DFT results

formula & symmetry & system & method & result \\
\hline
BaSn2O2(OH)2 & P21/m & (100) surface, ending in O over H, from the bulk band edges & hybrid DFT (HSE06) & surface electron affinity 3.01 eV \\
InS (indium monosulfide) & - & In-site Ga (Ga$_\text{In}$) in a sheet, substituted fraction x = 1/18 & DFT (PBEsol) & electron affinity 4.54 eV \\
MnF$_3$ (manganese(III) fluoride) & C2/c & (10-1) surface, F-terminated, with MnF beneath, from the bulk band edges & hybrid DFT (HSE06) & surface electron affinity 6.74 eV \\
Sc$_2$AlF$_9$ (scandium aluminum fluoride) & P-3m1 & (10-10) surface, terminated by a half layer of F, with F beneath, from the bulk band edges & DFT (r2SCAN) & surface electron affinity 3.50 eV \\